Simulation summary

r²SCAN gives Tb₃Ni₆Ga₂ (Im3̄m) a heat of formation of -0.5 eV/atom.

r2SCAN+U gives LiSr₄Mo₃O₁₂ (Im3̄m) a μ_Mo of 0.50 μ_B.

r2SCAN+rVV10 shifted to the HSE06 gap predicts that Na₅H₂₉I₂O₂₄ (P1̄) has a threshold energy for direct absorption of 1 per micrometer of 4.74 eV, a calculated onset energy in excess of the band gap E_g of 0.85 eV, a threshold energy for direct absorption of 10 per micrometer of 5.35 eV, a direct optical absorption coefficient α at λ = 589 nm of 0.00 per μm and an ideal PCE at 0.5 μm absorber thickness (direct transitions only) of 0.0 %.

LDA predicts that titanium silicon carbide (P6₃/mmc) has a net magnetic moment μ of 0.0 μB/atom.